{"formula": "MgYAu2Ga2", "sg": "P-3m1", "xc": "vdW-DF3-opt2", "calculated bandgap energy [eV]": 0.0}
{"formula": "2H-WSe2", "case": "Cr substituting for W", "xc": "HSE06", "E_rel (e⁻ capture at q = 0) [eV]": 0.17, "average phonon energy ⟨ħω⟩ for electron trapping at a defect of charge 0 [meV]": 19, "lower limit on the Huang–Rhys factor for electron capture by a center of charge 0": 9.2}
{"formula": "BaAgPSb (Sb content 26.7%)", "sg": "P6_3/mmc", "case": "configurationally random alloy", "xc": "r2SCAN+rVV10", "V/N [Å³/atom]": 27}
{"formula": "Al1 O6 Pt1 Sr2", "sg": "P-1", "xc": "r²SCAN", "unscreened free-carrier plasma energy ħω_p [eV]": 2.31, "energy of the lowest plasmon mode [eV]": 1.12, "width of the transparent window on the high-energy side of the plasmon [eV]": 1.94, "solar absorptance of an opaque sample [%]": 78, "T_vis of a 10 nm film [%]": 90, "width of the photon-energy range with hyperbolic dispersion [eV]": 0.00}
{"formula": "Al3 Nb1", "sg": "P6_3/mmc", "xc": "PBEsol", "V/N [Å³/atom]": 16}
{"formula": "Mg2 N1 Sn1 Y1", "sg": "P4/mmm", "xc": "r²SCAN", "elastic constant C11 [GPa]": 147, "elastic constant C12 [GPa]": 71.7, "elastic constant C13 [GPa]": 39.1, "elastic constant C33 [GPa]": 209, "elastic constant C44 [GPa]": 74.7, "elastic constant C66 [GPa]": 96.9}
{"formula": "Ir2 Mg1 Mo1", "sg": "P4/mmm", "xc": "LDA", "V/N [Å³/atom]": 14}
{"formula": "Si2 W1 Zr3", "sg": "Fmm2", "xc": "HSE06", "formation energy [eV atom⁻¹]": -0.7}
{"formula": "Bi4GeS7", "sg": "Cm", "case": "(010) surface, ending in Bi4GeS7 over Bi4GeS7, from the bulk band edges", "xc": "r2SCAN+rVV10", "surface EA [eV]": 4.0}
{"formula": "Ca2 Cd1 P2", "sg": "Cmc2_1", "xc": "r²SCAN", "remark": "signs depend on the cell's orientation", "Pockels coefficient r33 [pm/V]": 1.58, "Pockels coefficient r23 [pm/V]": 0.90, "Pockels coefficient r51 [pm/V]": -0.75, "Pockels coefficient r13 [pm/V]": 0.35, "Pockels coefficient r42 [pm/V]": 0.12}
{"formula": "Cr1 Hf1 Ir2", "sg": "P4/mmm", "xc": "r²SCAN", "largest sphere-integrated spin magnetic moment [Bohr magnetons]": 3.24}
{"formula": "(101)-oriented Ni2 O4 Zn1 surface", "sg": "I4_1/a", "case": "outermost layer a half layer of Ni, subsurface Zn", "xc": "r²SCAN", "work function φ [eV]": 4.3}